First-principles data

compound  symmetry  theory  remark  result
MnAl2Se2S2  C2  r²SCAN  -  B0 42 GPa
OsNb15N16  Fmm2  r²SCAN  -  E_f -1.14 eV atom⁻¹
NH4B11O16(OH)2  C2/c  r²SCAN+rVV10  -  average N Bader charge -1.16 e; average H Bader charge 0.55 e; average B Bader charge 2.43 e; average O Bader charge -1.61 e
La₃NiRh₂InSn₂  Amm2  r²SCAN  -  Ni–Sn nearest-neighbor distance 2.72 angstrom; Ni–In nearest-neighbor distance 2.81 angstrom; Rh–Sn nearest-neighbor distance 2.91 angstrom; La–Rh nearest-neighbor distance 3.03 angstrom; La–Ni nearest-neighbor distance 3.06 angstrom
intermetallic Ca₄LaGa₅  P4/mmm  r²SCAN  -  absorption cross section per unit volume of a small sphere in water from 400 to 700 nm 21 μm²/μm³; absorption cross section per unit volume of a small sphere in water from 700 to 1350 nm 5.5 μm²/μm³
lithium nickel manganese oxide Li₅Ni₄MnO₁₀  P-1  r²SCAN+U  -  NV (300 K) 1.7e+20 cm^-3; energy offset ΔE to the next same-spin valence band 0.03 eV; magnitude of the VBM offset between spin channels 0.82 eV
SrF₂(110) on cubic SrZrO₃(100), coincidence cell 4  -  r²SCAN+rVV10  -  work per unit area to separate the interface into two free surfaces 1.00 J m⁻²; minimum atom–atom distance between film and substrate 2.29 angstrom; interfacial dipole energy -1.19 eV
Hf₀.₅Al₀.₁₈Si₀.₁₈Zr₀.₁₄O₀.₈₇₇N₀.₆₈₉ glass  -  r²SCAN with HSE06's shift  a learned potential made the glass  calculated optical band gap (Tauc) 3.601 eV; refractive index at 633 nm 2.277